Crystal; Space group; Theory; Result
Ta₂VC₂; No. 63; DFT (r2SCAN); volume of the conventional unit cell (20 atoms) 231.0 Å³
wurtzite indium(III) arsenide; No. 186; DFT (LDA); volume of the conventional unit cell (Z = 2) 110.5 Å³